Computed values

DFT-r2SCAN predicts that CsSnBO3 (P213, No. 198) has an electron effective mass for density of states calculations of 3.1 m₀, an effective density of states in the conduction band at 300 K of 1.4e+20 cm⁻³, a gap to the next-higher conduction band of 0.00 eV, a valence-band hole effective mass of 4.7 m₀, a hole DOS effective mass of 13 m₀ and an effective DOS Nv (T = 300 K) of 1.2e+21 cm⁻³. r²SCAN+rVV10 predicts that the (100) surface of CsOH·3H2O (P21/c) (ending in 2 H over 2 O, from the bulk band edges) has a surface electron affinity χ of 1.22 eV. DFT-r2SCAN gives the 99Ru Mössbauer parameters of YRu2Ga2 (I4/mmm, No. 139) a site-averaged isomer shift δIS (rel. to Ru metal) of -0.26 mm/s. r²SCAN with HSE06 band edges predicts that a substitutional sulfur impurity at the nitrogen site in BN (F-43m, No. 216) (at the defect's most favorable μ limit) (remark: further charges may be stable) has a formation energy for EF in the middle of the band gap of 4.40 eV. DFT-r2SCAN predicts that Ti2Fe2IrPdAl2 (P-4m2) has a Ti–Fe nearest-neighbor distance of 2.58 angstrom, a Ti–Ir nearest-neighbor distance of 2.58 angstrom, a Fe–Al nearest-neighbor distance of 2.60 angstrom and a Pd–Al nearest-neighbor distance of 2.60 angstrom. DFT-r2SCAN predicts that MnPd2Au2 (C2/m) has a Mn–Pd nearest-neighbor distance of 2.77 angstrom, a Pd–Au nearest-neighbor distance of 2.79 angstrom and a shortest Au–Au distance of 2.81 angstrom. DFT-r2SCAN predicts that CsScHf3Zr8N16 (R-3m, No. 166) has a bulk modulus B0 of 70 GPa. r²SCAN+rVV10 shifted to the HSE06 gap predicts that Cs2Na2ThSe4 (C2/m, No. 12) has a long-wavelength refractive index of 2.16, an ion-clamped dielectric constant of 4.65, a n(589 nm) of 2.28, an optical birefringence (λ → ∞) of 0.082, a birefringence value (Δn) at λ = 589 nm of 0.115 and a constringence of 12. r²SCAN+rVV10 predicts that P-3m1 Sc2C(01-11) on Pnma NiSi(011) has a W_sep of 2.99 J/m^2, a shortest nearest-neighbor distance across the interface of 1.87 angstrom and a work function difference (film minus the substrate) of -1.60 eV. r²SCAN+rVV10 predicts that monoclinic GaTe(20-1) with an orthorhombic CaAg(111) overlayer has a shortest nearest-neighbor distance across the interface of 2.94 angstrom and a dipole-induced potential shift at the interface of -0.71 eV. DFT-r2SCAN predicts that ZrCu4In (F-43m) has an optical dielectric constant (real part, 633 nm) of -17 and an imaginary part of the dielectric constant at a wavelength of 633 nm of 34. r²SCAN+rVV10 gives KGdSe4 (P4/nbm, No. 125) an electron effective mass m* of 0.55 m₀.